DFT results

compound	symmetry	theory	result
ordered GaP$_{0.5}$Sb$_{0.5}$	Pmn2$_1$, #31	PBEsol	unit cell volume 191.5 Å³; number of atoms in the cell 8
BiSbSe$_2$Te	R3m, #160	MACE-MPA-0+D3(BJ) (machine-learned potential)	unit cell volume (hexagonal axes) 436.2 Å³; number of atoms in the cell 15
elpasolite Cs$_2$NaYbCl$_6$	-	HSE06	unit cell volume (40 atoms) 1243 Å³
Ca2AuZn3	R-3m	PET-MAD-S 1.6 (machine-learned potential)	unit cell volume (hexagonal axes) 357.7 Å³; number of atoms in the cell 18
FeSbO4	I41md	r²SCAN+rVV10	unit cell volume (24 atoms) 263.0 Å³
Mo$_3$Bi$_2$	I4/mmm, #139	r2SCAN	unit cell volume 221.4 Å³; number of formula units Z 2
TaNb2P3	I4/mmm	PBEsol	unit cell volume (12 atoms) 189.8 Å³
stannite Cu$_2$HgSnS$_4$	-	HSE06	unit cell volume (Z = 2) 345.2 Å³; volume per atom 21.58 Å³
Sr2AgAuBi2	P-4m2	r2SCAN	unit cell volume (Z = 1) 182.7 Å³; volume per atom 30.44 Å³
D019 Ti$_3$Sn	P6$_3$/mmc, #194	PBEsol	unit cell volume 138.5 Å³; number of atoms in the cell 8
Li$_2$HgBr$_2$	I4/mmm, #139	r²SCAN+rVV10	unit cell volume (10 atoms) 239.0 Å³
RhIrIn$_2$	Fm-3m, #225	r2SCAN	unit cell volume 265.8 Å³; number of formula units Z 4; volume per atom 16.61 Å³
InAl$_2$BP$_4$	R3m, #160	LDA	unit cell volume (hexagonal axes) 455.3 Å³; number of formula units Z 3
wurtzite BeSe	P63mc	MACE-MPA-0 (machine-learned potential)	unit cell volume 71.62 Å³; number of formula units Z 2
Sc$_2$HfPb$_2$N$_2$	P-3m1, #164	r²SCANh	unit cell volume (Z = 1) 126.7 Å³; volume per atom 18.10 Å³
Rb$_2$K$_2$CdBi$_2$	R-3m, #166	r2SCAN	unit cell volume (hexagonal axes, 21 atoms) 1037 Å³
Fe$_2$MnPd	Fm-3m, #225	MS-PBEl	unit cell volume (Z = 4) 210.6 Å³
Ca$_2$Mg$_3$Si	R-3m, #166	PET-OMAD-S (machine-learned potential)	unit cell volume (hexagonal axes, Z = 3) 436.5 Å³; volume per atom 24.25 Å³
Ca3GeO5	P-43m	MACE-MPA-0 (machine-learned potential)	unit cell volume (Z = 1) 133.4 Å³
antiperovskite Mn$_3$IrN	-	r2SCAN	unit cell volume 60.70 Å³; number of atoms in the cell 5; volume per atom 12.14 Å³
Ba$_5$Pd$_4$As$_4$	I-4m2, #119	PBEsol	unit cell volume 693.2 Å³; number of formula units Z 2
Ru$_4$Ge$_3$Si	R3, #146	PBE	unit cell volume (hexagonal axes) 343.3 Å³; number of formula units Z 3; volume per atom 14.31 Å³
SnBr2	Pnma	rev-vdW-DF2	unit cell volume 371.8 Å³; number of formula units Z 4
TlCuWSe$_4$	I-4, #82	r²SCAN+rVV10	unit cell volume 369.5 Å³; number of formula units Z 2